DFT results

Q: What does r2SCAN meta-GGA give for BiInLa2O7 (P4122, No. 91)?
A: The unit cell volume (44 atoms) is 652.1 Å³ and the volume per atom is 14.82 Å³.

Q: What does DFT (PBE) give for L10 MnPd (P4/mmm, No. 123) (remark: not the ground state)?
A: The volume of the unit cell is 30.34 Å³ and the number of formula units Z is 1.

Task: estimate the r2SCAN meta-GGA result for AsGaInP (Pmm2, No. 25).
Answer: unit cell volume 96.53 Å³, number of formula units Z 1 and volume per atom 24.13 Å³

Q: What does DFT (PBE) give for BrTl (F-43m, No. 216)?
A: The unit cell volume is 422.5 Å³, the number of atoms in the cell is 8 and the volume per atom is 52.81 Å³.

Q: What does PET-OMat-S (machine-learned potential) give for As4Cs4CuNi3 (P1, No. 1)?
A: The unit cell volume is 374.2 Å³, the number of atoms in the cell is 12 and the volume per atom is 31.18 Å³.

Q: What does SevenNet-0 (machine-learned potential) give for Al3FeMn2 (P4/mmm, No. 123)?
A: The unit-cell volume is 73.78 Å³ and the number of atoms in the cell is 6.

Task: estimate the r2SCAN+rVV10 result for PbYCl5 (P63/mmc).
Answer: unit cell volume (Z = 2) 360.2 Å³

Q: What does r2SCAN meta-GGA give for Hf3CrNi12 (P4/mmm)?
A: The volume of the conventional unit cell (Z = 1) is 195.4 Å³ and the volume per atom is 12.21 Å³.

Q: What does r2SCAN meta-GGA give for CuLiS3Th (Cmcm, No. 63)?
A: The unit cell volume (Z = 4) is 512.4 Å³.

Q: What does DFT (PBEsol) give for HfMoN2V2 (Imm2, No. 44)?
A: The volume of the unit cell is 140.9 Å³ and the number of atoms in the cell is 12.

Q: What does DFT (PBEsol) give for Ag2AlBa4Zn (Pmm2, No. 25)?
A: The volume of the conventional unit cell is 274.0 Å³, the number of formula units Z is 1 and the volume per atom is 34.25 Å³.

Task: estimate the rVV10 result for GeOSn (P3m1, No. 156).
Answer: volume of the unit cell 60.02 Å³ and number of atoms in the cell 3

Task: estimate the HSE06 hybrid DFT result for PtSnTe (P213, No. 198).
Answer: cell volume 275.5 Å³ and number of formula units Z 4

Q: What does DFT (PBE) give for Bi3CsMg4 (P4/mmm, No. 123)?
A: The conventional cell volume (Z = 1) is 277.5 Å³ and the volume per atom is 34.69 Å³.

Task: estimate the r2SCAN meta-GGA result for CRuW2 (Amm2, No. 38).
Answer: conventional cell volume 2034 Å³ and number of formula units Z 40

Q: What does r2SCAN meta-GGA give for AuCoIn6NiPd (Pm, No. 6)?
A: The unit cell volume is 193.1 Å³ and the number of atoms in the cell is 10.